Computed values

| Formula | Functional | Remark | Result |
|---|---|---|---|
| Au3Hf–amorphous Al2O3 interface | r2SCAN | a learned potential made the glass | work function of the parted electrode 4.25 eV; unrelaxed work of separation 1.43 J/m² |
| MnSi–amorphous HfSiO4 interface | r2SCAN | a learned potential made the glass | work function of the parted electrode 4.763 eV; unrelaxed work of separation 0.697 J/m² |
| crystalline Nb3MoN4 on amorphous ZrO2 | r2SCAN | a learned potential made the glass | work function of the parted electrode 3.055 eV; unrelaxed work of separation 2.325 J/m² |
| TcSi–amorphous Al2O3 interface | r2SCAN | a learned potential made the glass | work function of the parted electrode 4.531 eV; unrelaxed work of separation 1.090 J/m² |
| BiRu–amorphous Al2O3 interface | r2SCAN | a learned potential made the glass | work function of the parted electrode 3.998 eV; unrelaxed work of separation 0.128 J/m² |
| crystalline Ti3AlC4–amorphous HfO2 interface, interfacial oxygen 7 nm⁻² | r2SCAN | a learned potential made the glass | work function of the parted electrode 5.609 eV |
| Ba3Ti on amorphous Al2O3 | r2SCAN | a learned potential made the glass | work function of the parted electrode 2.289 eV |
| Sb3Hf–amorphous HfO2 interface | r2SCAN | a learned potential made the glass | work function of the parted electrode 4.215 eV; unrelaxed work of separation 1.074 J/m² |
| Ni3Zr–amorphous ZrO2 interface | r2SCAN | a learned potential made the glass | work function of the parted electrode 3.815 eV; unrelaxed work of separation 3.100 J/m² |
| AlZr–amorphous Al2O3 interface | r2SCAN | a learned potential made the glass | work function of the parted electrode 3.706 eV; unrelaxed work of separation 2.004 J/m² |
| crystalline Ta3HfN4–amorphous ZrO2 interface, interfacial oxygen 7 nm⁻² | r2SCAN | a learned potential made the glass | work function of the parted electrode 5.960 eV |
| NiTi–amorphous Al2O3 interface | r2SCAN | a learned potential made the glass | work function of the parted electrode 3.587 eV; unrelaxed work of separation 2.907 J/m² |